DFT results

Compound  Space group  Theory  Incompressibility [GPa]
triclinic Er<sub>6</sub>I<sub>10</sub>Ni  P-1, triclinic  r2SCAN+rVV10  24
orthorhombic CoFeZr  Imma, orthorhombic  r²SCAN  146
rhombohedral Ge<sub>3</sub>SnSr  R-3m, rhombohedral  r2SCAN+rVV10  53
Fe2TaTe3  P21/m  r2SCAN+rVV10  33